Simulation summary

* ZrHfO4 in I41/amd, No. 141, (110) slab, 7.1 Å thick layer: DFT (LDA) surface electron affinity χ 2.35 eV
* ludlamite (H8Fe3P2O12): r2SCAN+rVV10 calculated E_gap 1.13 eV
* PtYCa2Ba in P4/mmm, No. 123: DFT (r2SCAN) minimum Y–Pt interatomic distance 2.74 Å, minimum Ca–Pt interatomic distance 2.91 Å, minimum Ba–Ca interatomic distance 4.00 Å
* IrEu4 in I41/amd, No. 141: DFT (r2SCAN) shear modulus 14.5 GPa, modulus of elasticity 36.8 GPa, Poisson's ratio ν 0.26, calculated density 7.67 g/cm3, bulk modulus B 25.3 GPa, Ranganathan–Ostoja-Starzewski anisotropy index 0.32
* PtCa2O4 in Cmmm, No. 65: DFT (r2SCAN) minimum Pt–O interatomic distance 2.06 Å, minimum Ca–O interatomic distance 2.34 Å
* alpha-Dy2S3: DFT (r2SCAN) B/G 1.86, speed of longitudinal sound waves 4.77 km/s, transverse acoustic velocity 2.67 km/s, mean sound speed 2.97 km/s, Debye temperature 319 K, amorphous limit of the lattice thermal conductivity 0.73 W m⁻¹ K⁻¹; vs lab value: Debye temperature = 370 K (α)
* baddeleyite TiO2: DD-r2SCANH minimum direct energy gap less the fundamental gap with the dielectric-dependent hybrid DD-r²SCANH 0.08 eV
* C14H10Cl2N2 in P21/c, No. 14: r2SCAN+rVV10 formation energy 0.03 eV/atom
* Zn3S2Te in I-4m2, No. 119, under biaxial strain of +3.6% in the (001) plane: hybrid DFT (HSE06) unit cell dimension a 4.163 Å, lattice constant c 16.14 Å, calculated density 4.604 g/cm3, average nearest-neighbor distance ⟨d_NN⟩ 2.447 Å, shortest Te–neighbor distance in the first coordination shell 2.621 Å, longest Te bond length in the first coordination shell 2.621 Å
* TmOI in P4/nmm, No. 129, selenium at the iodine position (Se_I), optimal growth conditions for forming the defect: r2SCAN+rVV10 with HSE06 band edges defect formation energy at the valence band maximum (q = +1) 1.25 eV, defect formation energy at the valence band maximum (q = 0) 1.95 eV, defect formation energy at the valence band maximum (q = -1) 2.90 eV
* RuCu2AgF8 in P-1, No. 2: r2SCAN+U net magnetic moment μ 0.00 μB per atom
* MgBaSi in Pnma, No. 62, temp. 600 K: DFT (r2SCAN) κ_ph ∥ a 1.2 W m⁻¹ K⁻¹, b-axis lattice thermal conductivity 1.5 W m⁻¹ K⁻¹, κ_L,c 0.82 W m⁻¹ K⁻¹
* Sr2N2Br in C2/c, No. 15: DFT (r2SCAN) E(VB) − E(VB−1) in the spin channel of the valence-band maximum 0.00 eV
* Al3Ni5 in Cmmm, No. 65: optB88-vdW electronic density of states near the Fermi level (within about 0.2 eV) 0.498 states/eV per atom
* SrSb2O6 (10-11) (P-31m) covered by Nb2AlC (0001) (P63/mmc), coincidence cell 3: r2SCAN+rVV10 with HSE06 band edges (remark: this method failed a lab check: a barrier's change between two metals on one substrate) n-type barrier height 0.779 eV, p-type barrier height 4.08 eV
* InTl3Se2 in C2/m, No. 12: r2SCAN+rVV10 ħω_p 1.82 eV, rms electron group velocity at E_F 5.33 ×10⁵ m/s, ρ_0 × λ 83.6 ×10⁻¹⁶ Ω m², lowest plasma frequency ω_p 1.65 eV, highest plasma frequency ω_p in any direction 1.97 eV, product of resistivity and electron mean free path along the most favourable axis 72.9 ×10⁻¹⁶ Ω m²